- BaZn (Pm-3m): DFT-r2SCAN energy above hull (E_hull) 31 meV/atom, cohesive energy (E_coh) 1.91 eV atom⁻¹, total DOS at the Fermi energy 0.72 per eV per atom, unrenormalised electronic heat capacity coefficient 3.40 mJ/(mol K²), ρ 4.96 g cm⁻³